Task: estimate the PET-OMat-S+D3(BJ) (machine-learned potential) result for trigonal BeZnSeTe (P3m1, trigonal) (biaxially strained by -1% in the (0001) plane).
Answer: volume 21.8 Å³/atom

Task: estimate the MACE-MPA-0 (machine-learned potential) result for SnC3Si20 (P3m1).
Answer: volume 18.4 Å³/atom